{"compound": "CsIrF6", "space_group": "R-3m", "system": "+1.5% uniaxial strain along [0001], other dimensions held", "method": "vdW-DF-C09", "near-E_F spin polarization [%]": -100, "largest local spin magnetic moment μ_spin [μB]": 1.166}
{"compound": "Fe2SrBaO6", "space_group": "P4/mmm, No. 123", "method": "vdW-DF", "remark": "doubtful", "near-E_F spin polarization [%]": -24.55}